At the GGA-PBE level, cubic intermetallic La₄CoCd in F-43m shows a net magnetic moment per formula unit of 0.00 μB.
According to GGA-PBEsol, cubic intermetallic Mg₄Pd₅Sn₄ in P-43m has a net magnetic moment of 0.00 μB per formula unit.
According to r2SCAN meta-GGA, L10 CoPt in P4/mmm has a total spin moment of 2.41 μB/formula unit.
According to HSE06+D3, rhombohedral MgAl₂S₄ (magnesium thioaluminate) in R-3m has a net moment of 0.00 μB per formula unit.
At the GGA-PBE level, rhombohedral manganese nickel oxide (Mn₅NiO₈) in R-3m (remark: not the ground state; doubtful: the run may have ended in a false, metastable or unconverged electronic or spin state) shows a net magnetic moment of 20.77 μB/formula unit.
At the HSE06 hybrid DFT level, monoclinic LiAlSi₂N₄ in Pc shows a net magnetic moment of 0.00 μB per formula unit.
According to HSE06 hybrid DFT, cristobalite-type boron arsenate has a magnetic moment of 0.00 μB/formula unit.
According to r2SCAN meta-GGA, orthorhombic zinc actinium oxide (ZnAc₂O₄) in Cmce has a magnetic moment per formula unit of 0.00 μB.
According to r2SCAN meta-GGA, monoclinic HfTiNbVN₄ in P2/m (remark: doubtful; another spin order may be lower) has a total spin moment of 1.10 μB per formula unit.
At the PBEsol+U+D3(BJ) level, hexagonal neodymium copper silicide (NdCuSi) in P6₃/mmc (remark: other calculations of this phase find no net moment) shows a net moment per formula unit of 3.10 μB.
At the GGA-PBE level, orthorhombic lutetium tantalum boride (LuTa₄B₅) in Imma shows a magnetic moment per formula unit of 0.00 μB.
At the r2SCAN meta-GGA level, tetragonal intermetallic LiTm₂Mg₂Re in P4/mmm (remark: 4f moments left out) shows a magnetic moment of 0.00 μB per formula unit.
According to HSE06 hybrid DFT, tetragonal ruthenium iridium cobalt silicide (Ru₄IrCoSi₂) in P-4m2 (remark: another spin order may be lower) has a net magnetic moment of 4.70 μB per formula unit.
At the r2SCAN meta-GGA level, orthorhombic calcium silver tungsten sulfide (CaAg₂WS₄) in Imm2 shows a net magnetic moment of 0.00 μB per formula unit.
According to r2SCAN+U, orthorhombic iron scandium oxide (FeScO₃) in Pnma has a magnetic moment of 0.00 μB per formula unit.
According to r2SCAN meta-GGA, orthorhombic barium lanthanum gallium silicide (BaLa₃Ga₅Si) in Amm2 has a net moment of 0.00 μB/formula unit.
According to r2SCAN+U, triclinic Cu₁₁O₂(AsO₄)₆ in P-1 (remark: the magnetic order is undecided) has a total spin moment of 5.00 μB per formula unit.
At the rev-vdW-DF2 level, trigonal calcium bismuth telluride (Ca₂Bi₂Te₅) in P-3m1 shows a net magnetic moment of 0.00 μB per formula unit.
At the GGA-PBEsol level, orthorhombic FeAl (iron monoaluminide) in Imma (remark: other calculations of this phase find no net moment) shows a magnetic moment of 1.64 μB/formula unit.
According to r2SCAN meta-GGA, orthorhombic KPt₃(CN)₇ in Ama2 has a net magnetic moment per formula unit of 0.00 μB.
At the r2SCAN+U level, NiCoF4 in I41md shows a total magnetic moment of 0.00 μB/formula unit.
According to MS-PBEl, tetragonal intermetallic CrRh₆Ag in P4/mmm (remark: another spin order may be lower) has a magnetic moment of 1.04 μB/formula unit.
According to PBEsol+SOC, monoclinic intermetallic Fe₆InGa₃Al₂ in Cm (remark: another spin order may be lower) has a total magnetic moment of 10.13 μB per formula unit.
According to BEEF-vdW, trigonal strontium ruthenium iridium oxide (SrRuIrO₆) in P312 (remark: other calculations of this phase find no net moment) has a total magnetic moment of 1.00 μB per formula unit.
At the rev-vdW-DF2 level, trigonal CuBr (copper(I) bromide) in P3₁21 shows a magnetic moment of 0.00 μB/formula unit.
According to HSE06 hybrid DFT, triclinic intermetallic FeAu₂Ag₆ in P-1 (remark: another spin order may be lower) has a magnetic moment of 3.55 μB/formula unit.
According to r2SCAN meta-GGA, monoclinic sodium bismuth aluminum oxide (Na₄BiAlO₆) in C2 has a total magnetic moment of 0.00 μB per formula unit.
According to r2SCAN meta-GGA, tetragonal manganese cobalt niobium silicide (MnCoNbSi₂) in I-4m2 (remark: not the ground state) has a net magnetic moment of 4.67 μB/formula unit.
At the GGA-PBEsol level, cubic intermetallic Ti₅Ru₃ in Im-3m shows a total magnetic moment of 0.38 μB/formula unit.
According to r2SCAN+rVV10, tetragonal lanthanum thulium osmium telluride (LaTm₄OsTe₄) in I4/mmm (remark: 4f moments left out) has a net magnetic moment of 0.00 μB/formula unit.
At the DFT-LDA level, trigonal calcium manganese antimonide (CaMn₂Sb₂) in P-3m1 shows a total magnetic moment of 0.00 μB/formula unit.
According to r2SCAN+U, orthorhombic francium nickel aluminum fluoride (FrNiAlF₆) in Imma has a net magnetic moment of 0.00 μB per formula unit.